DFT results

| formula | symmetry | theory | electron λ<sub>mfp</sub> (300 K, r2SCAN) [nm] |
|---|---|---|---|
| Pt4Be3 | P4/mmm | phonons alone in r²SCAN, at 300 K | 30.2 |
| B20 GaPd | - | phonons alone in r²SCAN, at 300 K | 12.0 |